According to the study of adsorption in HSE06 (starting from r2SCAN's structures), a (100)-oriented surface of MgBeSi₂P₄ (space group I4̄, #82) has a ΔE_O* (HSE06) of -2.06 eV, a ΔE_S* (HSE06) of -1.98 eV and an E_ads(O) − E_ads(S) (HSE06) of -0.08 eV.